First-principles data

Task: estimate the PBEsol result for tetragonal Ba1 O6 Sr1 Zr2 (P4/mmm).
Answer: unit-cell volume 144.2 Å³ and number of atoms in the cell 10

Q: What does r²SCAN give for triclinic Nb2 Si6 Ta1 (P1)?
A: The unit-cell volume (Z = 2) is 261.1 Å³.

Q: What does SevenNet-l3i5+D3(BJ) (machine-learned potential) give for monoclinic Br4 I2 Mg1 Th1 (C2/m)?
A: The unit-cell volume is 588.5 Å³, the number of atoms in the cell is 16 and the volume per atom is 36.78 Å³.

Task: estimate the r2SCAN+U result for trigonal Cl2 F6 K3 W1 (P-3m1).
Answer: unit-cell volume 240.2 Å³, number of atoms in the cell 12 and volume per atom 20.02 Å³

Task: estimate the PET-OMAD-S (machine-learned potential) result for rhombohedral strontium orthovanadate (R-3m).
Answer: unit-cell volume (hexagonal axes, 39 atoms) 538.3 Å³

Q: What does r²SCAN give for orthorhombic C1 N3 Ta1 Zr3 (Pmm2)?
A: The unit-cell volume is 94.98 Å³, the number of formula units Z is 1 and the volume per atom is 11.87 Å³.

Task: estimate the r²SCAN result for rhombohedral C16 Ca6 O48 Os1 Sr1 Zn8 (R-3).
Answer: unit-cell volume (hexagonal axes, 240 atoms) 2546 Å³

Q: What does PET-OMat-S+D3(BJ) (machine-learned potential) give for monoclinic ordered In2Se2.5S0.5 (Cm)?
A: The unit-cell volume (20 atoms) is 499.7 Å³.

Task: estimate the HISS+SOC result for TaNb3AsSb3 (Pmm2).
Answer: unit-cell volume 158.3 Å³ and number of formula units Z 1

Q: What does MACE-MPA-0 (machine-learned potential) give for BaHfBi2O8 (C2/m)?
A: The unit-cell volume is 398.5 Å³ and the number of formula units Z is 2.

Q: What does PBE0 give for Ba3Mg2Cu2Sb4 (P-3m1)?
A: The unit-cell volume (11 atoms) is 335.6 Å³.

Task: estimate the r²SCAN result for tetragonal La1 Pt2 Sn2 (P4/nmm).
Answer: unit-cell volume 227.5 Å³ and number of formula units Z 2